First-principles data

SevenNet-0 (machine-learned potential) predicts that tetragonal intermetallic Ta$_{2}$NiAu [P4mm, tetragonal] (remark: doubtful: it relaxed to a cell whose proportions differ from the given one's by over 8%) has a volume of the conventional unit cell of 65.29 Å³ and a number of formula units Z of 1. DFT-r2SCAN predicts that Ti3Ni3InGa2 [Amm2] has a cell volume of 258.7 Å³ and a number of atoms in the cell of 18. r²SCAN+rVV10 predicts that orthorhombic LuFeO$_{3}$ has a unit cell volume of 215.8 Å³, a number of atoms in the cell of 20 and a volume per atom of 10.79 Å³. SevenNet-0 (machine-learned potential) gives orthorhombic yttrium hafnium zirconium oxide (Y$_{4}$HfZrO$_{10}$) [Amm2, orthorhombic] a unit cell volume of 510.8 Å³, a number of atoms in the cell of 32 and a volume per atom of 15.96 Å³. DFT-r2SCAN predicts that trigonal BaSbAs [P3m1, trigonal] has a unit-cell volume of 98.42 Å³ and a number of formula units Z of 1. r²SCAN+D3(BJ) gives trigonal aluminum gallium nitride (Al$_{9}$Ga$_{3}$N$_{2}$) [P$\bar{3}$m1, trigonal] a conventional cell volume (14 atoms) of 213.9 Å³. DFT-r2SCAN gives cubic BeAlB$_{3}$O$_{7}$ [P$\bar{4}$3m, cubic] a volume of the conventional unit cell of 386.4 Å³ and a number of formula units Z of 4. DFT-r2SCAN predicts that monoclinic sodium osmium oxide (NaOsO$_{3}$) [P2$_{1}$/m, monoclinic] has a unit cell volume of 217.0 Å³, a number of atoms in the cell of 20 and a volume per atom of 10.85 Å³. DFT-HSE06 gives D023 hafnium trialuminide [I4/mmm, tetragonal] a unit cell volume of 272.0 Å³ and a number of formula units Z of 4. MACE-MPA-0 (machine-learned potential) predicts that monoclinic titanium orthosilicate [P2$_{1}$, monoclinic] has a cell volume V of 216.2 Å³, a number of formula units Z of 2 and a volume per atom of 18.02 Å³. DFT-PBE gives cubic sodium yttrium gold chloride (Na$_{2}$YAuCl$_{6}$) [Fm$\bar{3}$m, cubic] a unit-cell volume (Z = 4) of 1203 Å³. r²SCAN+rVV10 gives tetragonal thallium cadmium telluride (Tl$_{2}$CdTe$_{4}$) [I$\bar{4}$, tetragonal] a unit cell volume of 503.2 Å³ and a number of formula units Z of 2. r²SCAN+rVV10 predicts that LaAuTe2 [Pbcm] has a cell volume (Z = 4) of 466.7 Å³. OFR2 gives NaCl-type thulium arsenide a unit cell volume (8 atoms) of 182.3 Å³. DFT-r2SCAN predicts that tetragonal GaRuSbO$_{6}$ [P4$_{2}$nm, tetragonal] has a cell volume of 193.3 Å³ and a number of formula units Z of 2. DFT-r2SCAN gives monoclinic potassium sodium fluoride (K$_{2}$Na$_{2}$F$_{5}$) [C2/m, monoclinic] a cell volume V (18 atoms) of 280.8 Å³ and a volume per atom of 15.60 Å³. DFT-PBEsol gives tetragonal zirconium lead sulfide (ZrPbS) [P4/nmm, tetragonal] a unit-cell volume of 128.6 Å³, a number of atoms in the cell of 6 and a volume per atom of 21.43 Å³. DFT-r2SCAN predicts that orthorhombic potassium scandium tin oxide (KScSn$_{2}$O$_{6}$) [Amm2, orthorhombic] has a unit-cell volume (20 atoms) of 265.6 Å³ and a volume per atom of 13.28 Å³. DFT-r2SCAN gives MgCd [P4/mmm] a unit cell volume of 41.82 Å³, a number of formula units Z of 1 and a volume per atom of 20.91 Å³. DFT-r2SCAN predicts that cubic lead ruthenium oxide (PbRuO$_{3}$) [Pm$\bar{3}$m, cubic] (remark: doubtful) has a cell volume V (Z = 1) of 62.23 Å³ and a volume per atom of 12.45 Å³. DFT-HSE06 predicts that tetragonal cadmium mercury magnesium telluride (CdHg$_{2}$MgTe$_{4}$) [I$\bar{4}$, tetragonal] has a unit cell volume (16 atoms) of 558.9 Å³. DFT-HSE06 gives RhB [I4/mmm] a cell volume V of 92.89 Å³ and a number of atoms in the cell of 8. HSEsol+SOC gives L12 Cu3Al [Pm-3m] a volume of the conventional unit cell (4 atoms) of 48.28 Å³. EAM (force field) predicts that rhombohedral intermetallic Pd$_{2}$Pt$_{3}$ [R$\bar{3}$m, rhombohedral] has a volume of the conventional unit cell (hexagonal axes, 15 atoms) of 222.1 Å³.